Simulation summary

| Crystal | Space group | Functional | Result |
|---|---|---|---|
| NiGePoO | P4/nmm | r2SCAN+SOC | magnetocrystalline anisotropy energy 0.45 meV per magnetic atom |
| Mn2Ge | P6_3/mmc | r2SCAN+SOC | magnetocrystalline anisotropy energy 0.10 meV per magnetic atom |
| HfMn2 | R-3m | r2SCAN+SOC | magnetocrystalline anisotropy energy 0.23 meV per magnetic atom; κ (magnetic hardness) 2.70; theoretical (BH)_max 55 kJ/m³; spin magnetization 0.53 T |
| MnZrF6 | C2/m | r2SCAN+SOC | magnetocrystalline anisotropy energy 0.0093 meV per magnetic atom; spin magnetization 0.53 T |